Simulation summary

Q: What does r2SCAN give for the NdBi2O4Cl (102) surface (P4/mmm, No. 123) (O-terminated, with O and Bi beneath)?
A: The surface energy σ is 0.58 J/m^2.

Task: estimate the r²SCAN+rVV10 result for the LiGe2Br5 (001) surface (Imm2, No. 44).
Answer: surface energy σ 0.15 J/m^2